hafnium disulfide (HfS2) (P2_1/c) was studied in MACE-MPA-0 (machine-learned potential), where its conventional cell volume (Z = 4) equals 239.6 Å³ and its volume per atom equals 19.97 Å³.
Within EAM (force field), D03 Ta3W is found to have a conventional cell volume (16 atoms) of 277.4 Å³.
Hf8C5 (R-3m) was studied in DFT (r2SCAN), where its conventional cell volume (hexagonal axes) equals 594.4 Å³ and its number of atoms in the cell equals 39.
Within hybrid DFT (HSE06), La3Zn2Al (P4/mmm) is found to have a conventional cell volume (6 atoms) of 163.4 Å³.
IrCo2Ag (P3m1) was studied in PET-OMat-S (machine-learned potential), where its conventional cell volume equals 54.66 Å³ and its number of atoms in the cell equals 4.
Within DFT-PBEsol, Cr2Ni5Rh (I4/mmm) is found to have a conventional cell volume of 178.3 Å³ and a number of atoms in the cell of 16.
MgAu2F8 (P2_1/c) was studied in DFT (r2SCAN), where its conventional cell volume equals 306.9 Å³ and its number of atoms in the cell equals 22.
Ba2HfTiO6 (Fm-3m) was studied in DFT (r2SCAN), where its conventional cell volume (40 atoms) equals 544.0 Å³.
Within DFT (r2SCAN), Ti2SnAs (P-6m2) is found to have a conventional cell volume of 78.60 Å³ and a number of formula units Z of 1.
Ga4AlP5 (Imm2) was studied in PET-OMat-S (machine-learned potential), where its conventional cell volume equals 417.4 Å³ and its number of atoms in the cell equals 20.
Ti4AlGa (Cmmm) was studied in DFT-PBEsol, where its conventional cell volume (12 atoms) equals 192.5 Å³.
BeSnSb2 (I-42d) was studied in r²SCAN+rVV10, where its conventional cell volume equals 447.4 Å³ and its number of formula units Z equals 4.
Pd4Cu3Ag2 (C2/m) was studied in DFT (r2SCAN), where its conventional cell volume (Z = 2) equals 258.3 Å³.
Within EAM (force field), AgPtCu (P3m1) is found to have a conventional cell volume (3 atoms) of 43.12 Å³.
Ca2Ag2CuNi7 (Pm) was studied in MACE-MPA-0 (machine-learned potential), where its conventional cell volume equals 173.3 Å³, its number of atoms in the cell equals 12 and its volume per atom equals 14.44 Å³.
GaAuBi2 (R3m) was studied in vdW-DF, where its conventional cell volume (hexagonal axes, 12 atoms) equals 437.5 Å³.
CdZn3Se4 (P3m1) was studied in MACE-MPA-0 (machine-learned potential), where its conventional cell volume (8 atoms) equals 202.1 Å³.
SrCaCuGa (R3m) was studied in r²SCAN+rVV10, where its conventional cell volume (hexagonal axes, Z = 3) equals 363.0 Å³.
Within PET-OMAD-S (machine-learned potential), Tl2HfCl2Br4 (C2/m) is found to have a conventional cell volume (Z = 2) of 538.1 Å³.
Cs2MnTiS4 (Fddd) was studied in r²SCAN+rVV10, where its conventional cell volume (Z = 8) equals 1971 Å³.
NiWTe (P3m1) was studied in DFT (LDA), where its conventional cell volume equals 49.40 Å³ and its number of atoms in the cell equals 3.
LuZrS2 (R-3m) was studied in DFT (r2SCAN), where its conventional cell volume (hexagonal axes, 12 atoms) equals 222.8 Å³.
Within DFT-PBEsol, ScSn2TaO6 (Amm2) is found to have a conventional cell volume (20 atoms) of 271.8 Å³.
Within DFT-PBEsol, Ni2SbBr (P-4m2) is found to have a conventional cell volume of 79.29 Å³ and a number of atoms in the cell of 4.
Within r²SCAN+D3(BJ), Be2Br3Cl (Cm) is found to have a conventional cell volume of 304.9 Å³, a number of formula units Z of 2 and a volume per atom of 25.41 Å³.
Within MACE-MPA-0 (machine-learned potential), Li3RuC4 (Immm) (remark: doubtful: it relaxed to a cell whose proportions differ from the given one's by over 8%) is found to have a conventional cell volume (16 atoms) of 179.7 Å³ and a volume per atom of 11.23 Å³.
Within WC, Sr3HfTi2O9 (P-3m1) is found to have a conventional cell volume (15 atoms) of 186.5 Å³.
Au4Sn3 (I-43d) was studied in DFT (r2SCAN), where its conventional cell volume (28 atoms) equals 600.0 Å³.
Within WC, HfZr (P-6m2) is found to have a conventional cell volume of 44.32 Å³ and a number of formula units Z of 1.
Within PET-MAD-S 1.6+D3(BJ) (machine-learned potential), C7H3F2P (P2_1/m) is found to have a conventional cell volume of 341.4 Å³ and a number of atoms in the cell of 26.
BaHg2 (Imma) was studied in DFT-PBEsol, where its conventional cell volume equals 356.0 Å³, its number of formula units Z equals 4 and its volume per atom equals 29.67 Å³.
SrAuIn (Pnma) was studied in PET-OMat-S (machine-learned potential), where its conventional cell volume (12 atoms) equals 324.4 Å³.